DFT results

With DFT (r2SCAN), we obtain for IrCu11 (No. 189) ((11-20) plane strained biaxially by +1.5%) an out-of-plane strain ε⊥ for the (11-20) orientation of -1.578 %.